First-principles data

1. LaRhPt (P-6m2): r²SCAN electric field gradient V<sub>zz</sub> at La -7.42 ×10²¹ V/m², EFG asymmetry parameter η at the La site 0.00, magnitude of e²qQ/h at the La site 36.9 MHz, La NQR frequency ν<sub>NQR</sub> (highest line) 7.92 MHz, EFG asymmetry parameter η at the Rh site 0.00
2. baddeleyite-type HfO<sub>2</sub>, Mg–La complex (Mg<sub>Hf</sub>–La<sub>Hf</sub>): r²SCAN (remark: the host may rearrange around La_Hf–Mg_Hf(0)) E<sub>bind</sub> (La<sub>Hf</sub>[0] + Mg<sub>Hf</sub>[0] → (La<sub>Hf</sub>-Mg<sub>Hf</sub>)[0], isolated defects minus complex) 1.13 eV
3. Fe<sub>3</sub>Pt<sub>2</sub>Pd (P2/m, No. 10): GGA-PBEsol unit cell dimension a 4.577 angstrom, unit-cell parameter b 2.678 angstrom, c 6.522 angstrom, D<sub>calc</sub> 13.80 g/cm3, mean distance to the closest neighbouring atom 2.633 angstrom, ∠(a, c) of the conventional cell 91.19 degrees
4. BaPd<sub>4</sub>Ag<sub>2</sub> (I4/mmm, No. 139): r²SCAN 5p-projected electron count per Ba site in the occupied bands 5.9, DOS-weighted average of E − E<sub>F</sub> over occupied Ba 5p states -12.80 eV, 4d-projected electron count per Pd site in the occupied bands 9.6, DOS-weighted average of E − E<sub>F</sub> over occupied Pd 4d states -2.04 eV, 4d-projected electron count per Ag site in the occupied bands 9.8, DOS-weighted average of E − E<sub>F</sub> over occupied Ag 4d states -4.38 eV
5. CsYCdI6 (P312): vdW-DF3-opt2 (remark: doubtful: it relaxed to a cell whose proportions differ from the given one's by over 8%) minimum optical phonon frequency ω<sub>min</sub> at the Γ point (imaginary modes negative) 14.44 1/cm
6. Ti2VAl3 (Cmmm), (110) surface, ending in half a plane of Al over V and, on the other side, ending in half a plane of Al over Ti, Al and Ti: r²SCAN mean E<sub>surf</sub> 2.06 J/m2, mean direction-averaged surface stress (tensile positive) 1.1 N/m
7. AsKP2Zn4 (P4/mmm, no. 123), cell parameters taken from RbZn4P2As: HSE (remark: without LO-TO splitting) highest Γ-point phonon frequency 308 1/cm
8. Sr<sub>2</sub>ScF<sub>7</sub> (P2<sub>1</sub>/c, No. 14): r²SCAN energy above hull (E<sub>hull</sub>) 0.0 meV per atom, cohesive energy per atom 5.65 eV per atom, D<sub>calc</sub> 4.31 g/cm3
9. Ba<sub>2</sub>Zn<sub>2</sub>Ga<sub>2</sub>Cr<sub>7</sub>Sn<sub>2</sub>O<sub>22</sub> (P-3m1, No. 164), at 600 K: r2SCAN+U phonon frequency below which 50% of the heat is carried 64 1/cm, phonon frequency below which 90% of the heat is carried 279 1/cm
10. YSc<sub>7</sub>N<sub>8</sub> (Fm-3m, No. 225), neutral Y antisite on the Sc site (site 2 of 2), 32-atom cell, from the pure elements: PET-OMat-S (machine-learned potential) E<sub>f</sub> 1.1 eV
11. FeNi<sub>8</sub>Pt<sub>2</sub> (C2/m, No. 12): r2SCAN + spin-orbit coupling MAE/V 1.51 MJ/m³, μ₀H_a 4.3 T, magnetic hardness parameter κ 1.56, theoretical limit of the magnetic energy product (BH)_max 155 kJ/m³, spin magnetization 0.88 T
12. YTi<sub>x</sub>Al<sub>1−x</sub>O<sub>3</sub> (x = 0.5) (Pnma, No. 62), random mixed crystal: HSE theoretical E<sub>g</sub> 2.3 eV
13. hexagonal Dy<sub>2</sub>O<sub>3</sub>, C at the O position, site 1a at 0 0 0: DD-RSH-CAM (remark: further charges may be stable; 4f levels left out) trap level E<sub>t</sub> − E<sub>v</sub> (0/-1) 3.66 eV, trap depth E<sub>c</sub> − E<sub>t</sub> (0/-1) 3.30 eV, trap level E<sub>t</sub> − E<sub>v</sub> (-1/-2) 4.37 eV, trap depth E<sub>c</sub> − E<sub>t</sub> (-1/-2) 2.58 eV
14. TaW (Fd-3m): r²SCAN theoretical E<sub>g</sub> 0.0 eV
15. tetragonal TiSb<sub>2</sub> (110)/hexagonal AlN (11-20) interface: r2SCAN+rVV10 (remark: this method failed a lab check: work of separation) interfacial work of separation 1.20 J/m2
16. bilayer AlOCl: r2SCAN+rVV10 (remark: this method failed a lab check: normal stiffness) normal stiffness per unit area 47.6 GPa/nm
17. LiTiCoSi (F-43m): r²SCAN nearest-neighbour Li–Si distance 2.47 angstrom, nearest-neighbour Li–Ti distance 2.47 angstrom, nearest-neighbour Ti–Co distance 2.47 angstrom
18. NaCa<sub>2</sub>InCl<sub>8</sub> (P2/m, No. 10): r2SCAN+rVV10 nearest-neighbour In–Cl distance 2.51 angstrom, nearest-neighbour Ca–Cl distance 2.66 angstrom, nearest-neighbour Na–Cl distance 2.68 angstrom
19. (0 0 1)-oriented α-cristobalite GeO<sub>2</sub> surface, O termination above Ge, from the bulk band edges: HSE E<sub>vac</sub> − E<sub>CBM</sub> 5.7 eV
20. LaAg2Au2 (C2/m): r²SCAN volume per atom 22 Å3/atom
21. Ba<sub>2</sub>ZnTeO<sub>6</sub> (Fm-3m, No. 225): r²SCAN hole polaron coupling constant α 4.2, electron Fröhlich coupling constant 1.4
22. Ta5Fe4Cu (P4/mmm): PBEsol+DMFT largest local d moment surviving at long times in the paramagnet 0.855 μB, largest unscreened (instantaneous) d-shell local moment 1.854 μB, m*/m<sub>band</sub> 2.138
23. RbGa<sub>7</sub> (R-3m, No. 166): r²SCAN average interband ε₂ between 800 and 2500 nm 20
24. ZrSe1.125S1.875 (P21/m), random alloy: HSE gap from the valence-band maximum to the conduction-band edge at zone-boundary k = (0.5, 0, 0) 1.79 eV, gap from the valence-band maximum to the conduction-band edge at zone-boundary k = (0.5, 0, −0.5) 1.83 eV
25. Mg3MnO2(BO3)2 (C2/m), (111) surface, ending in O over half a plane of Mg2B2, O, O, O and MgMn: r2SCAN+U local moment on the manganese atoms nearest the surface 2.62 μB
26. CdSc<sub>8</sub>Hf<sub>3</sub>Zr<sub>4</sub>N<sub>16</sub> (R3m, No. 160): r²SCAN G-modulus 167 GPa, Young modulus 403 GPa
27. LiYPtSi (F-43m): LDA minimum optical phonon frequency ω<sub>min</sub> at the Γ point (imaginary modes negative) 147.9 1/cm
28. (1 1 3)-oriented V<sub>5</sub>GeSi<sub>2</sub> surface (Fmmm, No. 69): r²SCAN work function Φ 4.5 eV
29. CaY<sub>2</sub>Sn<sub>2</sub> (P4/mbm, No. 127): r²SCAN electric field gradient V<sub>zz</sub> at Sn 17.5 ×10²¹ V/m², EFG asymmetry parameter η at the Sn site 0.00
30. AgCoScCl6 (P-31c): r2SCAN+U net magnetization 0.0 μB per atom
31. TiPd<sub>5</sub>In<sub>2</sub> (I4/mmm, No. 139): r²SCAN average net Bader charge per Ti atom 1.57 e, average net Bader charge per Pd atom -0.53 e, average net Bader charge per In atom 0.53 e
32. Ba2SrO3 (Immm): HSE theoretical E<sub>g</sub> 3.6 eV